Calculated properties

Cs2NaTbF6 (Fm-3m) by r²SCAN shifted to the HSE06 gap (remark: 4f levels left out) => refractive index at long wavelengths 1.50, electronic permittivity 2.25, refractive index at 589 nm 1.51, Abbe number 88, onset of direct absorption at 1 per μm 9.24 eV, theoretical onset above band gap 0.01 eV